| crystal | space group | case | method | remark | stable charge state for all Fermi levels in the gap [e] |
|---|---|---|---|---|---|
| zinc-blende SiGe | F-43m | O-Ga pair (O_i–Ga_Si), long-range-ordered alloy | hybrid DFT (HSE06) | shallow levels aren't counted | -1 |
| alpha-SnO | - | vacancy on the Sn sublattice | hybrid DFT (HSE06) | shallow levels aren't counted | -2 |
| InGaZnO4 | P2/m | Mg on Zn's site, an ordered alloy | hybrid DFT (HSE06) | shallow levels aren't counted | 0 |
| GaN | - | Y on the Ga site | hybrid DFT (HSE06) | shallow levels aren't counted | 0 |